{"compound": "Ba2Ni5Ge4", "space_group": "C2/m", "method": "r²SCAN", "bulk elastic modulus [GPa]": 69}
{"compound": "YSc2Au4Si4", "space_group": "Immm", "method": "r²SCAN", "bulk elastic modulus [GPa]": 128}
{"compound": "SrCaRh2Si2", "space_group": "P4mm", "method": "r²SCAN", "bulk elastic modulus [GPa]": 43}
{"compound": "Cr2GaC", "space_group": "P63/mmc", "method": "r2SCAN+D4", "bulk elastic modulus [GPa]": 147, "experimental value": "bulk modulus = 188 GPa (MAX phase)"}